Crystal  Space group  Theory  Result
Nb2Mo5  C2/m, No. 12  PBEsol  unit cell volume (Z = 2) 222.4 Å³
Ag5Cu3HP4O16  C2/c, No. 15  r²SCAN  conventional cell volume 1378 Å³; number of atoms in the cell 116
Mn3FeRu2Ni3Ga3  Imm2, No. 44  HSE06  volume of the unit cell 312.3 Å³; number of formula units Z 2
Ti3InAl4N8  P3m1, No. 156  PET-OMat-S (machine-learned potential)  cell volume V (16 atoms) 191.2 Å³
Ti3Ta2MoB4  Amm2, No. 38  r²SCAN  cell volume 235.8 Å³; number of formula units Z 2; volume per atom 11.79 Å³
Mo2RhNi  P4/mmm, No. 123  r²SCAN  conventional cell volume (4 atoms) 55.09 Å³; volume per atom 13.77 Å³
B3N2Sb  P3m1, No. 156  PBEsol  volume of the unit cell 59.38 Å³; number of formula units Z 1; volume per atom 9.897 Å³
BeSnO3  Cmcm, No. 63  r²SCAN  cell volume V (20 atoms) 213.8 Å³
SnPb3  I-42d  r²SCAN  cell volume V (16 atoms) 499.8 Å³
VMoN2  P4/mmm  PBEsol  unit-cell volume (4 atoms) 37.05 Å³
SrCuSi  P6_3/mmc, No. 194  PET-MAD-S 1.6 (machine-learned potential)  cell volume (6 atoms) 136.0 Å³
PbMg3SeTe3  Pmm2, No. 25  r2SCAN+rVV10  volume of the conventional unit cell (Z = 1) 276.6 Å³
Mo2RhCu  Pmmm, No. 47  LDA  volume of the conventional unit cell 54.32 Å³; number of atoms in the cell 4
Ti6AlSiC4  P-6m2, No. 187  optB88-vdW  unit cell volume (Z = 1) 149.6 Å³
LaCu4Al2  I4/mmm  r²SCAN  conventional cell volume (Z = 2) 219.5 Å³
Hf4PdAg  P4/mmm, No. 123  r²SCAN  cell volume 119.2 Å³; number of formula units Z 1
Ca(H2PO4)2·H2O  P-1, No. 2  r2SCAN+rVV10  volume of the conventional unit cell 366.5 Å³; number of formula units Z 2
BaSrAgB2S6  Cm  r²SCAN  unit cell volume (Z = 2) 495.0 Å³; volume per atom 22.50 Å³
LuAlTa2O8  P2, No. 3  MACE-MPA-0 (machine-learned potential)  unit cell volume 138.6 Å³; number of atoms in the cell 12; volume per atom 11.55 Å³
CsHf2Ge2As2  I4/mmm, No. 139  r2SCAN+rVV10  unit-cell volume (Z = 2) 316.5 Å³
CaSnO3  Pnma  r2SCAN+rVV10  unit cell volume (20 atoms) 245.4 Å³
LiMgNiTeO6  P1, No. 1  r2SCAN+U  volume of the unit cell 102.3 Å³; number of atoms in the cell 10
HfTi2SiC4  P3m1  PET-OMAD-S (machine-learned potential)  unit cell volume (8 atoms) 102.9 Å³
BSb  F-43m  rev-vdW-DF2  cell volume 145.4 Å³; number of formula units Z 4
Rh3InPb2  P-6m2, No. 187  r2SCAN+rVV10  volume of the unit cell (6 atoms) 121.2 Å³
ScMn2Si2  I4/mmm, No. 139  TM  cell volume 142.3 Å³; number of atoms in the cell 10
LaIrSi3  I4mm, No. 107  PBE  unit cell volume 182.9 Å³; number of formula units Z 2
Ca2ReC2  Pnma, No. 62  r²SCAN  cell volume V (20 atoms) 361.2 Å³; volume per atom 18.06 Å³
HfNbN2  Cm, No. 8  PBEsol  volume of the conventional unit cell 262.8 Å³; number of formula units Z 6; volume per atom 10.95 Å³
UIrSn  P-62m, No. 189  r²SCAN  cell volume V (Z = 3) 193.1 Å³
Mn4C  Pm-3m  r2SCAN+rVV10  unit cell volume 60.43 Å³; number of atoms in the cell 5
Nb3TiB2Sn2  P3m1, No. 156  HSE06  conventional cell volume (Z = 1) 128.5 Å³